First-principles data

We ran LDA on tetragonal SnO and found that its cell volume is 67.74 Å³, its number of formula units Z is 2 and its volume per atom is 16.93 Å³. We ran PBEsol on HfTa2Nb2C5 in C2/m and found that its cell volume is 223.8 Å³, its number of atoms in the cell is 20 and its volume per atom is 11.19 Å³. When In2Al3BN6 in P3m1 is calculated with r2SCAN, the cell volume is 136.2 Å³ and the number of atoms in the cell is 12. We ran OFR2 on NiCuAl2 in R3m and found that its cell volume (hexagonal axes) is 151.5 Å³ and its number of formula units Z is 3.